[SOGGA11] BiTiZr2 (space group Cmcm, #63) (remark: doubtful: it relaxed to a cell whose proportions differ from the given one's by over 8%): unit cell volume (16 atoms) = 370.2 Å³
[r2SCAN+U] MnTa2O6 (space group P42/mnm): unit cell volume (Z = 2) = 212.8 Å³, volume per atom = 11.82 Å³
[r2SCAN meta-GGA] Mo3Ge2 (space group Cmme, #67): unit cell volume = 1514 Å³, number of formula units Z = 20
[rev-vdW-DF2] TaHgS3 (space group Cmcm, #63): unit cell volume = 407.8 Å³, number of formula units Z = 4, volume per atom = 20.39 Å³
[DFT (PBEsol)] carobbiite (potassium fluoride): unit cell volume = 149.4 Å³, number of atoms in the cell = 8
[r2SCAN meta-GGA] SnInCd2 (space group P4/mmm, #123): unit cell volume = 97.80 Å³, number of atoms in the cell = 4
[r2SCAN meta-GGA] NbRu5Al4 (space group P4/mmm): unit cell volume = 138.5 Å³, number of atoms in the cell = 10, volume per atom = 13.85 Å³
[r2SCAN+rVV10] Li3Mg2Al7Sb4Te8 (space group P1): unit cell volume (24 atoms) = 721.2 Å³
[PET-OMat-S (machine-learned potential)] Hf13Ba2O22 (space group Cmce, #64): unit cell volume = 1967 Å³, number of formula units Z = 4
[r2SCAN meta-GGA] BiSb3Ge2O10 (space group P1, #1): unit cell volume (Z = 1) = 233.0 Å³
[r2SCAN meta-GGA] ReSmCs2N4 (space group Pc, #7): unit cell volume = 735.7 Å³, number of atoms in the cell = 32
[DFT (PBEsol)] AlIn2Sb2As (space group P3m1, #156): unit cell volume (6 atoms) = 183.7 Å³
[PET-OMat-S (machine-learned potential)] GePb2SiC3Sn (space group P1, #1): unit cell volume (8 atoms) = 148.8 Å³
[r2SCAN meta-GGA] GaZnYO4 (space group P21/c, #14): unit cell volume (Z = 4) = 341.6 Å³
[LAK] GaZnBa2 (space group P4/mmm, #123): unit cell volume = 145.6 Å³, number of atoms in the cell = 4
[SevenNet-l3i5 (machine-learned potential)] hexagonal iron germanide: unit cell volume = 86.42 Å³, number of formula units Z = 3